First-principles data

learned potential, on a structure that it relaxed and DFT didn't predicts that the (001) surface of MnPd3Ge2 (Pnma) has an E_ads(H) from an ML potential on its own relaxed geometry without DFT relaxation of -0.18 eV.